DFT results

1. LaCu3Sb2 [P-3m1]: DFT (PBEsol) cell volume V (Z = 1) 117.5 Å³, volume per atom 19.58 Å³
2. Y3Ru2Zn [P4/mmm]: DFT (PBEsol) cell volume V 119.8 Å³, number of atoms in the cell 6, volume per atom 19.97 Å³
3. Ag2In [Cm]: MACE-MPA-0 (machine-learned potential) cell volume V 236.6 Å³, number of atoms in the cell 12
4. NaBa2Ag3S4 [P-4m2]: DFT (r2SCAN) cell volume V (Z = 1) 231.0 Å³, volume per atom 23.10 Å³
5. SrPdH4 [C2/c]: r2SCAN+rVV10 cell volume V 286.1 Å³, number of formula units Z 4
6. Co3Ga2 [P4/mmm]: DFT (PBEsol) cell volume V (10 atoms) 112.8 Å³
7. Sr6CN2Te [P4/mmm]: DFT (r2SCAN) cell volume V 258.7 Å³, number of formula units Z 1
8. BaPbAl4S8 [P422]: PET-MAD-S 1.6 (machine-learned potential) cell volume V 343.9 Å³, number of formula units Z 1, volume per atom 24.56 Å³
9. Hg5STe4 [R3m]: DFT (LDA) cell volume V (hexagonal axes) 953.2 Å³, number of formula units Z 3
10. NaCl-type neodymium monoxide: DFT (r2SCAN) cell volume V 127.0 Å³, number of atoms in the cell 8
11. CoNi2Mn [R-3m]: DFT (r2SCAN) cell volume V (hexagonal axes, Z = 3) 137.4 Å³
12. InB2Sb3 [Fmm2]: rev-vdW-DF2 cell volume V (Z = 4) 522.1 Å³
13. Na2MgZnAs2 [P-4m2]: DFT (PBEsol) cell volume V 129.1 Å³, number of formula units Z 1
14. Sr2Pt5Cu5 [Cmmm]: DFT (r2SCAN) cell volume V (24 atoms) 412.8 Å³, volume per atom 17.20 Å³
15. Nb3CuAu2Zn6 [Cmmm]: optB88-vdW cell volume V 369.0 Å³, number of formula units Z 2, volume per atom 15.38 Å³
16. SiAs2S5 [P-421m]: r2SCAN+rVV10 cell volume V 430.4 Å³, number of atoms in the cell 16